1. hcp Co (P6$_{3}$/mmc), substitutional Sn atom, site fraction 1/36: DFT-r2SCAN (remark: doubtful) total spin magnetic moment of the cell 60.61 Bohr magnetons
2. tetragonal TaMnGa$_{2}$ (P4/mmm), neutral interstitial He, 32-site supercell: DFT-r2SCAN (remark: doubtful) total spin magnetic moment of the cell 26.27 Bohr magnetons
3. trigonal La$_{2}$Y$_{2}$Lu$_{2}$O$_{9}$ (P-3m1), Zr atom occupying an Y lattice site, site fraction 1/6: r2SCAN+D3(BJ)-ATM total spin magnetic moment of the cell 1 Bohr magnetons, largest single-site spin moment (m$_{max}$) 0.063 Bohr magnetons
4. monoclinic Na$_{2}$LaYSe$_{4}$ (P2/m), Sb atom occupying a Se lattice site (next to 1 La, 3 Na and 2 Y), site fraction 1/16: r2SCAN+D3(BJ) total spin magnetic moment of the cell 1 Bohr magnetons, largest single-site spin moment (m$_{max}$) 0.480 Bohr magnetons
5. rhombohedral Gd$_{3}$YO$_{6}$ (R-3), N atom occupying an O lattice site (site 2 of 2), doped with 4.17% nitrogen: DFT-r2SCAN total spin magnetic moment of the cell 85 Bohr magnetons, largest single-site spin moment (m$_{max}$) 6.933 Bohr magnetons